compound, space group, system, theory, result
Sr3Be2O3Te2, R32, -, HSE06 hybrid DFT, enthalpy of formation -2.49 eV/atom
NdMnO3, Pnma, at 300 K, r²SCAN+U, median mean free path Λ of thermal energy carriers 43 nm; median velocity of the phonons responsible for heat conduction 3.0 km s⁻¹; median lifetime of heat-carrying phonons 13 ps